Simulation summary

r²SCAN run on ordered Hf0.5Zr0.5O2 (Pc, #7), Sc_Hf–Si_Hf, ordered alloy (remark: some electrons of Sc_Hf–Si_Hf(-2) may be the host's own) finished: transition level above valence band (-1/-2) = 4.15 eV
DD-RSH-CAM run on ordered W0.5Mo0.5SeS (P-6m2, #187), Nb_W finished: transition level above valence band (0/-1) = 0.09 eV, transition level below conduction band (0/-1) = 1.22 eV